Ga2TeSe (Cm), sheet, 2 layers / PBE+D3(BJ) / cleaving energy: 0.34 J m-2
N₂TeU₂ (I4/mmm) / r2SCAN+rVV10 / ΔEf: -1.68 eV/atom
PbTiO3 (P4mm), +2.25% biaxial strain in the (001) plane / r2SCAN0 / calculated lowest direct band-gap energy E_dir: 4.106 eV
AlNaS₄Si (I4̄) / r2SCAN / ΔEf: -1.14 eV/atom
Cl₆Kr₂NaPa (P312) / r2SCAN+rVV10 / net magnetization: 0.00 μB per atom
LaIn (I4/mmm) / r2SCAN / largest atomic magnetic moment: 0.16 μ_B / magnetic polarization J: 0.06 T / spin polarization ratio at the Fermi energy (absolute value): 19 % / energy gain of the FM state over the most stable alternative spin configuration: 6 meV per magnetic atom
CdSSe₂Si (C222₁) / r2SCAN / ΔEf: -0.67 eV/atom
La₄O₅Te (P3̄m1) / HSE06 / calculated energy gap: 1.99 eV
YCu4Al8 (I4/mmm), +3% uniaxial strain along [110] / PBE / average volume per atom: 15.7 Å3/atom
SrPtP (P-6m2) / r2SCAN / average volume per atom: 22.0 Å3/atom
strontium bromide iodide (P2₁/c) / r2SCAN+rVV10 / ΔEf: -2.19 eV/atom
MgZnO2 (P4/mmm), +2.4% biaxial strain in the (001) plane / PW91 / average volume per atom: 10.1 Å3/atom
TiCu2Be3 (P6/mmm) / PBEsol / net magnetization: 0.00 μB per atom
AgCa₂FeO₆ (P2₁/c) / r2SCAN+U / average volume per atom: 11.5 Å3/atom
B1 magnesium oxide, (111)-plane biaxial strain: +2%, cell clamped out of plane / PBEsol / ⟨dNN⟩: 2.133 Å / minimum distance from O to its nearest neighbors: 2.133 Å / maximum distance from O to its first-shell neighbors: 2.133 Å
MgNa₂Ni₆O₁₄ (C2) / r2SCAN+rVV10 / net magnetization: 0.00 μB per atom